Simulation summary

## HgGa4P4Se (R3m)
r²SCAN+D3(BJ) results
cell volume V (hexagonal axes): 641.1 Å³
number of atoms in the cell: 30
volume per atom: 21.37 Å³

## ZnNi₂O₄ (I4₁/a)
r²SCAN+U results
cell volume V: 275.2 Å³
number of atoms in the cell: 28
volume per atom: 9.830 Å³

## YFeB (P4/nmm)
DFT-PBEsol results
cell volume V (6 atoms): 93.30 Å³

## anti-ReO3 copper nitride
HSEsol results
cell volume V (Z = 1): 53.80 Å³